| Crystal | Space group | Functional | Calculated direct band gap [eV] | Calculated band gap with SOC [eV] |
|---|---|---|---|---|
| C8H16N6S2 | C2/c | hybrid DFT (HSE06) | 2.81 | 2.67 |